DFT results

Calculations on tetragonal intermetallic Ti3Ni4Bi4 (space group I-42m, #121) with r2SCAN yield a unit cell volume (22 atoms) of 431.5 Å³ and a volume per atom of 19.61 Å³.
Calculations on tetragonal cobalt tantalum silicide (Co2TaSi2) (space group I4/mmm, #139) with PBEsol yield a unit cell volume (10 atoms) of 124.0 Å³.
With r2SCAN, we obtain for hexagonal actinium chloride (AcCl3) (space group P63/m, #176) a unit cell volume of 235.0 Å³ and a number of formula units Z of 2.
With r2SCAN+rVV10, we obtain for RbInSe2 (space group I-42d) a unit cell volume (16 atoms) of 529.3 Å³.
Calculations on CsN2 (space group I4/mmm) with PBE yield a unit cell volume (6 atoms) of 157.5 Å³.
Calculations on monoclinic intermetallic Ta3NbPt (space group Cm, #8) with PET-OMat-S (machine-learned potential) yield a unit cell volume (10 atoms) of 176.5 Å³.
Calculations on spinel Al2CdS4 with PET-MAD-S 1.6 (machine-learned potential) yield a unit cell volume of 1093 Å³ and a number of formula units Z of 8.
Calculations on MgMn2GaN (space group P4/mmm) with r2SCAN yield a unit cell volume (5 atoms) of 67.40 Å³.
With r2SCAN, we obtain for trigonal SnCaTeO6 (space group P312, #149) a unit cell volume of 121.0 Å³ and a number of atoms in the cell of 9.
Calculations on Au2ZnAl (space group Fm-3m) with r2SCAN yield a unit cell volume (Z = 4) of 252.8 Å³.
With r2SCAN, we obtain for orthorhombic intermetallic Ca2FePt2 (space group Immm, #71) a unit cell volume (10 atoms) of 208.2 Å³.
Calculations on Nd3CuSi3 (space group Imm2) with PBEsol yield a unit cell volume (Z = 2) of 305.3 Å³.
With HSE06, we obtain for tetragonal CaCs2I2Cl2 (space group I4/mmm, #139) a unit cell volume of 666.4 Å³ and a number of atoms in the cell of 14.
With r2SCAN+rVV10, we obtain for ferroelectric NbLiO3 (space group R3c, #161) a unit cell volume (hexagonal axes, Z = 6) of 313.8 Å³.
With r2SCAN, we obtain for rhombohedral intermetallic TiNb4 (space group R-3m, #166) a unit cell volume (hexagonal axes, 15 atoms) of 267.4 Å³.
With r2SCAN, we obtain for tetragonal intermetallic Ca2YSc (space group P4mm, #99) a unit cell volume of 141.4 Å³ and a number of formula units Z of 1.